1. ZnYbSbF in P4/nmm: r2SCAN meta-GGA E_onset (α = 10 μm⁻¹) 2.586 eV, reflectivity R(λ = 589 nm) 33.03 %, n(589 nm) 3.703, extinction coefficient κ (λ = 589 nm) 0.022, n(193 nm) 0.569, extinction coefficient κ (λ = 193 nm) 1.952